{"compound": "orthorhombic LiGaF4", "space_group": "Cmmm", "method": "r²SCAN", "cell volume V (Z = 2) [Å³]": 124.2, "volume per atom [Å³]": 10.35}
{"compound": "monoclinic SnPbS4", "space_group": "P21/c", "method": "PET-OMat-S (machine-learned potential)", "cell volume [Å³]": 329.6, "number of atoms in the cell": 12}
{"compound": "orthorhombic InAgO", "space_group": "Cmme", "method": "GGA-PBE", "remark": "doubtful: it relaxed to a cell whose proportions differ from the given one's by over 8%", "conventional cell volume (12 atoms) [Å³]": 238.2}
{"compound": "tetragonal ZrNbCN", "space_group": "P4/mmm", "method": "PET-OMAD-S (machine-learned potential)", "unit cell volume [Å³]": 45.98, "number of atoms in the cell": 4}
{"compound": "Hf3Pd3Cu2AuIn3", "space_group": "Imm2", "method": "GGA-PBEsol", "unit cell volume [Å³]": 408.7, "number of formula units Z": 2, "volume per atom [Å³]": 17.03}
{"compound": "tetragonal HfZr2In", "space_group": "P4/mmm", "method": "PET-OMat-S (machine-learned potential)", "unit cell volume (4 atoms) [Å³]": 88.76, "volume per atom [Å³]": 22.19}
{"compound": "NbAs", "space_group": "I41md", "method": "PET-OMAD-S (machine-learned potential)", "unit cell volume [Å³]": 137.6, "number of formula units Z": 4}
{"compound": "FeNi", "space_group": "Pm-3m", "method": "GGA-PBEsol", "unit cell volume [Å³]": 22.05, "number of formula units Z": 1}
{"compound": "Y3ThO6", "space_group": "P21/m", "method": "r²SCAN", "unit-cell volume (Z = 2) [Å³]": 284.8}
{"compound": "monoclinic Mg3ZnO4", "space_group": "Pm", "method": "HSE", "cell volume [Å³]": 94.90, "number of formula units Z": 1}
{"compound": "rhombohedral BiSb3Se6", "space_group": "R3m", "method": "LDA", "unit cell volume (hexagonal axes) [Å³]": 779.7, "number of atoms in the cell": 30}
{"compound": "tetragonal BaMgGa2Al", "space_group": "I-4m2", "method": "r²SCAN", "volume of the unit cell (10 atoms) [Å³]": 238.9, "volume per atom [Å³]": 23.89}